Computed values

## K3Ag2AuAs2 [C2/m], +1.2% biaxial strain in the (001) plane
r2SCAN meta-GGA results
longest distance from As to its first shell of neighbours: 2.554 Å
strain normal to the (001) plane: -0.876 %

## orthorhombic Al3B2As5 [Imm2], (100) in-plane biaxial strain of -1.5%
HSE06 hybrid DFT results
longest distance from As to its first shell of neighbours: 2.424 Å
strain normal to the (100) plane: 0.781 %

## monoclinic cesium gold copper arsenide Cs4AuCuAs2 [C2/m], uniaxial strain ∥ [100]: +0.75%
r2SCAN meta-GGA results
longest distance from As to its first shell of neighbours: 2.507 Å
mean transverse strain: -0.329 %

## orthorhombic ordered In0.25Ga0.75Sb0.75As0.25 [Pmm2], uniaxial strain ∥ [100]: +0.75%
r2SCAN meta-GGA results
longest distance from As to its first shell of neighbours: 2.559 Å
mean transverse strain: -0.174 %